formula	space group	functional	result
orthorhombic La2Ni2Sn	Immm, no. 71	DFT (r2SCAN)	cell volume V 222.7 Å³; number of formula units Z 2
orthorhombic LaZrFe10	Pmmm, no. 47	DFT (r2SCAN)	cell volume V (12 atoms) 177.4 Å³
trigonal In3NAs2	P3m1, no. 156	DFT (LDA)	cell volume V 138.9 Å³; number of formula units Z 1
orthorhombic CsTmHgS3	Cmcm, no. 63	r2SCAN+rVV10	cell volume V 658.8 Å³; number of atoms in the cell 24; volume per atom 27.45 Å³
cubic LuZn2In	Fm-3m, no. 225	r2SCAN+SOC	cell volume V 303.9 Å³; number of atoms in the cell 16
Sc5Ga2N7	C2/m	SevenNet-l3i5 (machine-learned potential)	cell volume V 310.6 Å³; number of atoms in the cell 28
trigonal Pd2NiSi6	P-3m1, no. 164	hybrid DFT (HSE06)	cell volume V 134.2 Å³; number of atoms in the cell 9; volume per atom 14.91 Å³
tetragonal LuThFe4P4	P4/mmm, no. 123	DFT (r2SCAN)	cell volume V 141.7 Å³; number of atoms in the cell 10